Simulation summary

RuTiYO₆ [P2₁/c] by a learned potential, harmonic, at constant volume, without any electrons' part, on a structure that the potential relaxed and DFT didn't → lattice specific heat C_v at 298 K (harmonic phonons, ML potential) 167.4 J/(mol K)
VNb₃₂Ba₃O₅₆ [Pm], element: V by a learned potential, harmonic, at constant volume, without any electrons' part, on a structure that the potential relaxed and DFT didn't → lattice specific heat C_v at 298 K (harmonic phonons, ML potential) 1748 J/(mol K)
Al₂NbC₃ [R-3m] by PET-MAD, harmonic, at constant volume, on a structure that the potential relaxed and DFT didn't → lattice specific heat C_v at 298 K (harmonic phonons, ML potential) 100.8 J/(mol K)
Hf₂CoSe₆ [P-3m1] by PET-MAD, harmonic, at constant volume, on a structure that the potential relaxed and DFT didn't → lattice specific heat C_v at 298 K (harmonic phonons, ML potential) 214.2 J/(mol K)
V₂RuO₇ [C2/m] by PET-OMat, harmonic, at constant volume, on a structure that the potential relaxed and DFT didn't → lattice specific heat C_v at 298 K (harmonic phonons, ML potential) 178 J/(mol K)
GaAuBaSe₃ [C2/m] by PET-MAD, harmonic, at constant volume, on a structure that the potential relaxed and DFT didn't → lattice specific heat C_v at 298 K (harmonic phonons, ML potential) 144.0 J/(mol K)
Ba2Sc2Te5 [Immm] by PET-MAD, harmonic, at constant volume, on a structure that the potential relaxed and DFT didn't → lattice specific heat C_v at 298 K (harmonic phonons, ML potential) 218.7 J/(mol K)
InCu₆P₃ [Pmm2] by PET-MAD, harmonic, at constant volume, on a structure that the potential relaxed and DFT didn't → lattice specific heat C_v at 298 K (harmonic phonons, ML potential) 231 J/(mol K)
MnGe3S8F48 [C2/m] by a learned potential, harmonic, at constant volume, without any electrons' part, on a structure that the potential relaxed and DFT didn't → lattice specific heat C_v at 298 K (harmonic phonons, ML potential) 1128 J/(mol K)
Sn₃AlBa [I4mm] by PET-MAD, harmonic, at constant volume, on a structure that the potential relaxed and DFT didn't → lattice specific heat C_v at 298 K (harmonic phonons, ML potential) 121.5 J/(mol K)
AgBaTeF [P4/nmm] by a learned potential, harmonic, at constant volume, without any electrons' part, on a structure that the potential relaxed and DFT didn't → lattice specific heat C_v at 298 K (harmonic phonons, ML potential) 96.0 J/(mol K)
Nb₂Ti₃Sb [P-3c1] by PET-OMat, harmonic, at constant volume, on a structure that the potential relaxed and DFT didn't → lattice specific heat C_v at 298 K (harmonic phonons, ML potential) 142.2 J/(mol K)
CaNiN2 [C2/m] by PET-OMat, harmonic, at constant volume, on a structure that the potential relaxed and DFT didn't → lattice specific heat C_v at 298 K (harmonic phonons, ML potential) 78.4 J/(mol K)
Zr6CI12 [R-3], element: C by a learned potential, harmonic, at constant volume, on a structure that the potential relaxed and DFT didn't → lattice specific heat C_v at 298 K (harmonic phonons, ML potential) 446 J/(mol K)
Rh₆Ti₂H [Fm-3m] by a learned potential, harmonic, at constant volume, without any electrons' part, on a structure that the potential relaxed and DFT didn't → lattice specific heat C_v at 298 K (harmonic phonons, ML potential) 196.2 J/(mol K)
V3Ni [Pm-3n] by a learned potential, harmonic, at constant volume, without any electrons' part, on a structure that the potential relaxed and DFT didn't → lattice specific heat C_v at 298 K (harmonic phonons, ML potential) 91.2 J/(mol K)
SrGa2Sn3 [Pmc21] by PET-MAD, harmonic, at constant volume, on a structure that the potential relaxed and DFT didn't → lattice specific heat C_v at 298 K (harmonic phonons, ML potential) 144.6 J/(mol K)
AgGeSiTe₄ [P2/c] by PET-MAD, harmonic, at constant volume, on a structure that the potential relaxed and DFT didn't → lattice specific heat C_v at 298 K (harmonic phonons, ML potential) 165.9 J/(mol K)
GaSiO₃ [P-31m] by a learned potential, harmonic, at constant volume, on a structure that the potential relaxed and DFT didn't → lattice specific heat C_v at 298 K (harmonic phonons, ML potential) 78.0 J/(mol K)
InBeCdAgTe₄ [I-4] by a learned potential, harmonic, at constant volume, on a structure that the potential relaxed and DFT didn't → lattice specific heat C_v at 298 K (harmonic phonons, ML potential) 187.2 J/(mol K)
NSOF7 [P1] by a learned potential, harmonic, at constant volume, on a structure that the potential relaxed and DFT didn't → lattice specific heat C_v at 298 K (harmonic phonons, ML potential) 171 J/(mol K)
TiSnO4 [I41md], element: Ti by a learned potential, harmonic, at constant volume, on a structure that the potential relaxed and DFT didn't → lattice specific heat C_v at 298 K (harmonic phonons, ML potential) 109.8 J/(mol K)
Cu2RuO5 [P2/m] by PET-OMat, harmonic, at constant volume, on a structure that the potential relaxed and DFT didn't → lattice specific heat C_v at 298 K (harmonic phonons, ML potential) 156.8 J/(mol K)
PdTaY₂S₆ [P2₁/c] by PET-MAD, harmonic, at constant volume, on a structure that the potential relaxed and DFT didn't → lattice specific heat C_v at 298 K (harmonic phonons, ML potential) 229 J/(mol K)
Pt₇Ba₃B₂ [R-3m] by a learned potential, harmonic, at constant volume, without any electrons' part, on a structure that the potential relaxed and DFT didn't → lattice specific heat C_v at 298 K (harmonic phonons, ML potential) 276 J/(mol K)
MgLiCsH₄ [R3m] by PET-MAD, harmonic, at constant volume, on a structure that the potential relaxed and DFT didn't → lattice specific heat C_v at 298 K (harmonic phonons, ML potential) 99.4 J/(mol K)
W₂TaB₄ [Immm] by a learned potential, harmonic, at constant volume, without any electrons' part, on a structure that the potential relaxed and DFT didn't → lattice specific heat C_v at 298 K (harmonic phonons, ML potential) 123.9 J/(mol K)